Calculated properties

Q: What does DFT-HSE06 give for Nb1 Ti1 (space group Fd3̄m)?
A: The unit cell volume (16 atoms) is 280.5 Å³ and the volume per atom is 17.53 Å³.

Q: What does OFR2 give for Ag3 Au4 In2 (space group C2/m)?
A: The unit cell volume (18 atoms) is 320.8 Å³.

Q: What does r2SCAN+U give for As2 Mn1 O7 (space group C2)?
A: The unit cell volume is 232.4 Å³ and the number of atoms in the cell is 20.

Q: What does OFR2 give for Ta (space group Fd3̄m)?
A: The unit cell volume (24 atoms) is 440.3 Å³ and the volume per atom is 18.35 Å³.

Task: estimate the MACE-MPA-0 (machine-learned potential) result for Cl6 In1 Li1 Rb2 (space group Fm3̄m).
Answer: unit cell volume (Z = 4) 1107 Å³

Task: estimate the PET-MAD-S 1.6 (machine-learned potential) result for Ca1 Ir1 La1 (space group P3m1).
Answer: unit cell volume 100.3 Å³, number of atoms in the cell 3 and volume per atom 33.43 Å³

Task: estimate the DFT-r2SCAN result for C1 F1 Pa1 (space group R3̄m).
Answer: unit cell volume (hexagonal axes) 265.3 Å³ and number of formula units Z 6

Q: What does DFT-r2SCAN give for Cd2 Hg2 S2 Se1 Te1 (space group P1)?
A: The unit cell volume is 694.8 Å³ and the number of formula units Z is 3.